* Hf2TaSe4Te2 (No. 12): HSE06+D3(BJ) (remark: doubtful) density of states within about 0.2 eV of the Fermi level 0.247 states/eV per atom
* Nb2PtAl3 (Cmmm): AM05 density of states within about 0.2 eV of the Fermi level 0.346 states/eV per atom
* ZrNb3C3 (No. 160): r2SCAN meta-GGA density of states within about 0.2 eV of the Fermi level 0.510 states/eV per atom
* MgPd3P (No. 11): r²SCAN+rVV10 density of states within about 0.2 eV of the Fermi level 0.393 states/eV per atom